Computed values

When Hf4S7Se (R3m) is calculated with DFT (PBE), the unit-cell volume (hexagonal axes, 36 atoms) is 856.2 Å³.
We ran PET-OMat-S (machine-learned potential) on Hf<sub>4</sub>NbCrN<sub>6</sub> (No. 38) and found that its cell volume is 270.2 Å³ and its number of formula units Z is 2.
We ran SevenNet-l3i5 (machine-learned potential) on TiZr<sub>2</sub>N<sub>3</sub> (No. 164) and found that its cell volume (Z = 1) is 68.38 Å³ and its volume per atom is 11.40 Å³.
When Sn<sub>3</sub>SeTe<sub>2</sub> (No. 15) is calculated with r2SCAN meta-GGA, the volume of the unit cell is 734.8 Å³, the number of atoms in the cell is 24 and the volume per atom is 30.62 Å³.
When KHCl<sub>2</sub> (No. 140) is calculated with rev-vdW-DF2, the conventional cell volume is 367.5 Å³ and the number of atoms in the cell is 16.
When Mg<sub>4</sub>Ta<sub>5</sub>C<sub>8</sub> (No. 71) is calculated with r2SCAN meta-GGA, the unit cell volume (34 atoms) is 408.0 Å³.
We ran EAM (force field) on AuAg (No. 59) and found that its unit cell volume (Z = 2) is 67.44 Å³.
When Na2SrI2Br2 (C2/m) is calculated with r²SCAN+rVV10, the cell volume is 486.4 Å³, the number of formula units Z is 2 and the volume per atom is 34.74 Å³.